r2SCAN+D4 run on CuTeSeCl in P2_1/c, #14 finished: directional harmonic mean hole mass ⟨1/mh*⟩⁻¹ = 2.368 mₑ
EV93 run on CsBeCl3 in Cmc21 finished: directional harmonic mean hole mass ⟨1/mh*⟩⁻¹ = 2.627 mₑ